r²SCAN predicts that AgNbO3 (Pmc2_1, no. 26) has a net moment of 0.00 μB per atom.
r²SCAN gives FeHfMo (Imma, no. 74) a net moment of 0.00 μB per atom.
r²SCAN predicts that Fr2KAm2Si4O14 (Cmmm) has a net moment of 0.39 μB per atom.
r²SCAN predicts that Cl4SrZn (I4_1/a, no. 88) has a net moment of 0.00 μB per atom.